crystal	symmetry	case	theory	result	lab value
tetragonal Rb₂BaNp₂O₇	I4/mmm, No. 139	-	r²SCAN+U	mean Bader effective charge QB of Rb 0.85 e; mean Bader effective charge QB of Ba 1.60 e; mean Bader effective charge QB of Np 2.66 e; mean Bader effective charge QB of O -1.23 e	-
orthorhombic ZrS₃	Cmcm, No. 63	sulfur-site vacancy, site 8g at 0.2 0.91 0.25, in the growth that favours it most	r²SCAN+rVV10 with HSE06 band edges	energy of defect formation with the Fermi level at the gap centre 0.28 eV	-
monoclinic Ca₂AlRhO₆	C2/m, No. 12	-	HSE06	calculated lowest direct bandgap 0.89 eV	-
triclinic Ag₈Sb₅As₃S₁₆	P1, No. 1	-	r2SCAN	valence-band separation Ev1 − Ev2 0.00 eV	-
tetragonal BaSrCd₂Sb₄	P4mm, No. 99	1 + 1 superlattice	SG4	formation energy from the elements -0.6 eV/atom	-
hexagonal BaPd₃Cu₂	P6/mmm, No. 191	-	r2SCAN	(ρλ)_max (worst transport axis) 25.6 ×10⁻¹⁶ Ω m²	-
C4H12F6N10Si	P-1	-	r²SCAN+rVV10	atomic volume 9 Å^3/atom	-
orthorhombic ScAlN₂	Pmc2₁, No. 26	-	HSE06	calculated band gap 4.2 eV	-
ferroelectric LiNbO3	R3c	-	r2SCAN	phonon thermal conductivity κph in the direction where it is highest, from the Boltzmann equation with r2SCAN at 300 K 5.53 W/m-K	-
cubic CaLaZnIn	F4̄3m, No. 216	-	sX-LDA	atomic volume 28 Å^3/atom	-
rhombohedral Hg₂Al₂C	R3̄m, No. 166	-	r2SCAN	ρ 9.88 g cm⁻³; E_hull (compound itself excluded from the hull) 132 meV per atom; crystal binding energy relative to isolated atoms 3.12 eV/atom; density of states at the Fermi energy 0.34 per eV per atom	-
Ba2SnS4	P21/c	-	r²SCAN+rVV10	energy above hull (E_hull) 0.0 meV per atom; crystal binding energy relative to isolated atoms 4.60 eV/atom; ρ 4.31 g cm⁻³; ΔHf (incl. SOC) -1.706 eV/atom	density 4.24 g/cm³ (α, monoclinic, calculated from lattice parameters, X-ray)
orthorhombic Ti₂VIr	Ama2, No. 40	-	r2SCAN	intraband plasma frequency 2.49 eV; root mean square (RMS) electron velocity on the Fermi surface 1.98 ×10⁵ m/s; λ × ρ0 17.9 ×10⁻¹⁶ Ω m²; lowest Drude plasma frequency 2.26 eV; ħω_p (max) 2.79 eV; product of resistivity and electron mean free path along the most favourable axis 15.1 ×10⁻¹⁶ Ω m²	-
Ca8In3	P-1	-	r2SCAN	Fermi-level density of states 0.32 per eV per atom	-
orthorhombic TiNi₃Au₂	Cmmm, No. 65	-	BEEF-vdW	atomic volume 14 Å^3/atom	-
ScTaCo2Sb2	Pmn21	-	r2SCAN	a-axis hole mass mh,a 0.56 mₑ; hole effective mass along the c axis 1.1 mₑ	-